DFT results

Q: What does r2SCAN meta-GGA give for the yttrium scandium indium nitride YSc2In2N5 (Imm2, no. 44)?
A: The volume of the conventional unit cell is 250.8 Å³ and the number of atoms in the cell is 20.

Task: estimate the DFT-LDA result for ordered NiGe0.25Si0.75 (Amm2, no. 38).
Answer: volume of the conventional unit cell 181.4 Å³ and number of atoms in the cell 16

Q: What does r2SCAN meta-GGA give for Rb2NbSeBr3Cl2 (Fmm2, no. 42)?
A: The volume of the conventional unit cell (Z = 4) is 1146 Å³.

Task: estimate the r2SCAN meta-GGA result for intermetallic LuCo2Sn (Fm-3m, no. 225).
Answer: volume of the conventional unit cell 257.3 Å³ and number of formula units Z 4

Task: estimate the MACE-MPA-0 (machine-learned potential) result for Lu3O4Br (P4/mmm, no. 123).
Answer: volume of the conventional unit cell 128.1 Å³, number of atoms in the cell 8 and volume per atom 16.01 Å³

Task: estimate the r2SCAN meta-GGA result for the magnesium mercury zinc selenide Mg2Hg2ZnSe5 (Imm2, no. 44).
Answer: volume of the conventional unit cell 535.4 Å³ and number of atoms in the cell 20

Task: estimate the MACE-MPA-0 (machine-learned potential) result for intermetallic Pd2AuIn2 (P4/mbm, no. 127).
Answer: volume of the conventional unit cell (Z = 2) 190.2 Å³

Q: What does r2SCAN meta-GGA give for RhO(PO4) (C2/c, no. 15)?
A: The volume of the conventional unit cell (Z = 4) is 329.6 Å³.

Q: What does r²SCAN+D3(BJ) give for Li3PS4 (lithium tetrathiophosphate) (I-42m, no. 121)?
A: The volume of the conventional unit cell is 303.9 Å³, the number of atoms in the cell is 16 and the volume per atom is 18.99 Å³.

Task: estimate the r2SCAN meta-GGA result for Ge3Si11 (R3m).
Answer: volume of the conventional unit cell (hexagonal axes) 867.0 Å³ and number of atoms in the cell 42

Task: estimate the HISS result for Tl2HfZrS4Cl2 (Pm, no. 6).
Answer: volume of the conventional unit cell 269.5 Å³, number of formula units Z 1 and volume per atom 26.95 Å³

Task: estimate the DFT (PBE) result for PbS (lead monosulfide) (P-62m, no. 189).
Answer: volume of the conventional unit cell 884.9 Å³ and number of formula units Z 9

Task: estimate the PET-OMAD-S (machine-learned potential) result for the scandium tantalum bismuth nitride Sc2TaBiN4 (P-6m2, no. 187).
Answer: volume of the conventional unit cell (Z = 1) 95.94 Å³

Task: estimate the HSE06 hybrid DFT result for Be2BCN (P6_3/mmc, no. 194).
Answer: volume of the conventional unit cell 67.60 Å³ and number of atoms in the cell 10

Q: What does PET-OMAD-S (machine-learned potential) give for intermetallic ZrTaV4 (I-4m2, no. 119)?
A: The volume of the conventional unit cell is 182.8 Å³ and the number of atoms in the cell is 12.

Q: What does PET-OMat-S+D3(BJ) (machine-learned potential) give for SiBiSe3 (R-3)?
A: The volume of the conventional unit cell (hexagonal axes, 30 atoms) is 796.5 Å³ and the volume per atom is 26.55 Å³.